cubic Sc2IrCo (space group #225)
functional: PBEsol+SOC
magnetic moment: 0.24 μB/formula unit

tetragonal molybdenum dioxide
functional: PBEsol
magnetic moment: 1.85 μB/formula unit

trigonal Ba5Au4Te3 (space group #164)
functional: r²SCAN+rVV10
magnetic moment: 0.00 μB/formula unit

RbOH·3H2O (space group Pm)
functional: r2SCAN
magnetic moment: 0.00 μB/formula unit

cubic Ca2Ir3O9 (space group #204)
functional: r2SCAN
magnetic moment: 0.00 μB/formula unit

cubic TiAu2Zn (space group #225)
functional: r2SCAN
magnetic moment: 0.00 μB/formula unit

MnVO3 (space group P-1)
functional: r²SCAN+U
magnetic moment: 0.00 μB/formula unit

monoclinic La2AlGe (space group #11)
functional: r2SCAN
magnetic moment: 0.00 μB/formula unit

trigonal CsThCuAu3 (space group #156)
functional: r2SCAN
magnetic moment: 0.00 μB/formula unit

tetragonal Ra2PtUO6 (space group #87)
functional: r²SCAN+rVV10
magnetic moment: 0.00 μB/formula unit

orthorhombic SrLaGa3 (space group #63)
functional: r²SCAN+rVV10
magnetic moment: 0.00 μB/formula unit

LaNi4Cd (space group Pmma)
functional: r2SCAN
remark: the magnetic order is undecided
magnetic moment: 0.00 μB/formula unit

trigonal Fe3Co2Mn (space group #164)
functional: PBEsol
magnetic moment: 12.66 μB/formula unit

tetragonal Fe4B6O13 (space group #121)
functional: r²SCAN+U
magnetic moment: 0.00 μB/formula unit

trigonal Mn3GeO5 (space group #162)
functional: r²SCAN+U
magnetic moment: 0.00 μB/formula unit

rhombohedral KCu4As2 (space group #166)
functional: r²SCAN+rVV10
magnetic moment: 0.00 μB/formula unit

monoclinic RhTeCl (space group #11)
functional: r²SCAN+rVV10
magnetic moment: 0.00 μB/formula unit

tetragonal NiPt2 (space group #139)
functional: HSEsol
magnetic moment: 1.73 μB/formula unit

rhombohedral SnSb2Te (space group #160)
functional: r²SCAN+rVV10
magnetic moment: 0.00 μB/formula unit

WMo3O6 (space group R3)
functional: r²SCAN+U
magnetic moment: 0.00 μB/formula unit

trigonal NiGeS3 (space group #162)
functional: rev-vdW-DF2
magnetic moment: 0.45 μB/formula unit

InGaF6 (space group R-3)
functional: r²SCAN+U
magnetic moment: 0.00 μB/formula unit

tetragonal V2CrRh (space group #123)
functional: r2SCAN
magnetic moment: 1.09 μB/formula unit

tetragonal EuMo2Ge2N (space group #123)
functional: r2SCAN
magnetic moment: 6.44 μB/formula unit

FeCuO4 (space group Amm2)
functional: rev-vdW-DF2
magnetic moment: 0.31 μB/formula unit

monoclinic K3GdSc2O6 (space group #12)
functional: r2SCAN
remark: the magnetic order is undecided
magnetic moment: 7.00 μB/formula unit

ferberite (FeWO4) (space group P2/c)
functional: optB86b-vdW
remark: in its own antiferromagnetic order
magnetic moment: 0.00 μB/formula unit

tetragonal NaBaTeF (space group #129)
functional: r²SCAN+rVV10
magnetic moment: 0.00 μB/formula unit

orthorhombic Fe2B7 (space group #55)
functional: r2SCAN
remark: the magnetic order is undecided
magnetic moment: 0.00 μB/formula unit

orthorhombic FeScSe3 (space group #72)
functional: r²SCAN+rVV10
magnetic moment: 0.00 μB/formula unit

hexagonal GST-147 (space group #164)
functional: vdW-DF-cx
magnetic moment: 0.00 μB/formula unit

triclinic Ta3Ni4Ir3Pt2 (space group #2)
functional: r2SCAN
magnetic moment: 0.00 μB/formula unit